First-principles data

orthorhombic Pt2FeCr (Pmma, no. 51) | PET-OMat-S (machine-learned potential) | energy per atom referenced to the Pmm2 atomic arrangement -3.906 meV/atom